Simulation summary

Compound	Space group	Method	Result
orthorhombic Nb2Co5Ir	No. 38	DFT-r2SCAN	total DOS at the Fermi energy calculated with SOC 0.66 per eV per atom; cohesive energy with SOC 5.42 eV atom⁻¹
trigonal CoAu3Al6	No. 156	DFT-r2SCAN	total DOS at the Fermi energy calculated with SOC 0.18 per eV per atom
hexagonal Mg6InSn	No. 187	DFT-r2SCAN	total DOS at the Fermi energy calculated with SOC 0.34 per eV per atom
SrPtBi	I41md	r2SCAN+rVV10	total DOS at the Fermi energy calculated with SOC 0.36 per eV per atom
Ba2PtAu3Ga4	P-4m2	DFT-r2SCAN	total DOS at the Fermi energy calculated with SOC 0.52 per eV per atom
orthorhombic Ta2PdTe5	No. 63	r2SCAN+rVV10	total DOS at the Fermi energy calculated with SOC 0.16 per eV per atom
cubic Cs2BaNpO6	No. 225	DFT-r2SCAN	total DOS at the Fermi energy calculated with SOC 0.90 per eV per atom
orthorhombic RbPtNpS3	No. 63	r2SCAN+rVV10	total DOS at the Fermi energy calculated with SOC 0.39 per eV per atom